compound, symmetry, case, functional, result
BiCaO2Cl, "Pnma, orthorhombic", spin-restricted, r2SCAN+rVV10, cell volume per atom 20 Å³ per atom
Pb3Hg2AgCa3, "P-6m2, hexagonal", -, r2SCAN meta-GGA, calculated energy band gap 0.0 eV
Y2O2(CN2), P-3m1, -, HSE06 hybrid DFT, calculated minimum direct band gap 5.23 eV
CuRbF4, "P4/mmm, tetragonal", -, r2SCAN meta-GGA, formation enthalpy -2.2 eV atom⁻¹
2H-LaBr2, P63/mmc, "sheet, 4 layers", PBE+D3(BJ), cleavage energy 0.3 J m-2
InCdMg2, "P4/mmm, tetragonal", -, r2SCAN meta-GGA, cell volume per atom 22 Å³ per atom
zincblende boron monophosphide, -, biaxially strained by -2.4% in the (001) plane, PBEsol+D3(BJ), mh* (harmonic average over directions) 0.270 m_0; strain-induced change in total energy 17.20 meV atom⁻¹; mean in-plane stress σ∥ (positive = tensile) -10.41 GPa
CuMo3, "Pm-3m, cubic", -, DFT (PBEsol), cell volume per atom 14 Å³ per atom
Ni7O8, Fm-3m, "u: 7.0, double counting: fixed, kelvin: 1200", "PBEsol+DMFT at 1200 K with U = 7 eV, no U on the anions and a fixed double counting, paramagnetic", "maximum persistent local moment μ_loc (one Cartesian component, paramagnetic DMFT) 1.5 μ_B; max. local √⟨m_z²⟩ (DMFT) 1.63 μ_B"
KBr2Cl, "Pnma, orthorhombic", -, r2SCAN+rVV10, net magnetic moment μ 0.0 μ_B/atom
MoWTe4, "Pmn21, orthorhombic", "two-dimensional crystal, 1 monolayer", PBE+D3(BJ), cleavage energy 0.6 J m-2
MnBaSbAs, "P4/nmm, tetragonal", -, r2SCAN meta-GGA, net magnetic moment μ 0.0 μ_B/atom